| Crystal | Space group | Functional | Result |
|---|---|---|---|
| hexagonal Ge2Pd6Sc | P-62m | WC | unit cell volume 136.9 Å³; number of atoms in the cell 9 |
| V2O5 | P-1 | DFT (r2SCAN) | cell volume 182.0 Å³; number of atoms in the cell 14 |